## AuSn$_3$Te$_2$ (I4/mmm, no. 139), Mössbauer signal from 119Sn nuclei
r²SCAN+rVV10 results
average Mössbauer isomer shift (IS) referenced to CaSnO$_3$ or SnO$_2$: 2.98 mm/s